Simulation summary

TcRu (P6̄m2), (0001) surface
functional: learned potential, on a structure that it relaxed and DFT didn't
adsorption energy of CO by a learned potential, on a structure that it relaxed and DFT didn't: -1.55 eV